DFT results

r2SCAN gives hexagonal Hf3Pd2ZnAl3 (P-62m) an energy above the convex hull of 90 meV per atom, an atomization energy per atom of 4.96 eV atom⁻¹, a total DOS at the Fermi energy of 0.44 per eV per atom, a γ_band of 9.27 mJ/(mol K²), a mass density of 9.55 g/cm3 and a ΔE_f with SOC of -0.571 eV atom⁻¹. r2SCAN gives TiNi3Al2 (P-3m1) an energy above the convex hull of 11 meV per atom, an atomization energy per atom of 4.94 eV atom⁻¹, a total DOS at the Fermi energy of 0.55 per eV per atom, a γ_band of 7.74 mJ/(mol K²) and a mass density of 6.28 g/cm3. r2SCAN predicts that hexagonal Ba3Sr3AgZn2 (P-62m) has an energy above the convex hull of 73 meV per atom, an atomization energy per atom of 2.01 eV atom⁻¹, a total DOS at the Fermi energy of 0.80 per eV per atom, a γ_band of 17.01 mJ/(mol K²) and a mass density of 4.14 g/cm3. r2SCAN gives orthorhombic NiCu5Ga2 (Pbam) an energy above the convex hull of 28 meV per atom, an atomization energy per atom of 3.86 eV atom⁻¹, a total DOS at the Fermi energy of 0.36 per eV per atom, a γ_band of 6.80 mJ/(mol K²) and a mass density of 8.97 g/cm3. r2SCAN predicts that Ca8Ir2In (C2) has an energy above the convex hull of 62 meV per atom, an atomization energy per atom of 3.34 eV atom⁻¹, a total DOS at the Fermi energy of 0.59 per eV per atom, a γ_band of 15.4 mJ/(mol K²), a mass density of 3.93 g/cm3 and a ΔE_f with SOC of -0.290 eV atom⁻¹. r2SCAN gives Ca3Zn2As4 (C2/m) an energy above the convex hull of 20 meV per atom, an atomization energy per atom of 3.30 eV atom⁻¹, a total DOS at the Fermi energy of 0.11 per eV per atom, a γ_band of 2.25 mJ/(mol K²) and a mass density of 4.57 g/cm3. r2SCAN gives cubic Nb3Cu2N (P4_132) an energy above the convex hull of 43 meV per atom, an atomization energy per atom of 5.82 eV atom⁻¹, a total DOS at the Fermi energy of 0.73 per eV per atom, a γ_band of 10.26 mJ/(mol K²) and a mass density of 8.53 g/cm3. r2SCAN gives Heusler Cu2HfAl (Fm-3m) an energy above the convex hull of 14 meV per atom, an atomization energy per atom of 4.79 eV atom⁻¹, a total DOS at the Fermi energy of 0.28 per eV per atom, a γ_band of 2.68 mJ/(mol K²), a mass density of 9.45 g/cm3 and a ΔE_f with SOC of -0.357 eV atom⁻¹.